First-principles data

formula	case	functional	acceptor ionization energy (1−/0) [eV]	E$_{CBM}$ - E(1−/0) [eV]
AlAs	substitutional vanadium impurity at the aluminum site	HSE06	1.70	0.40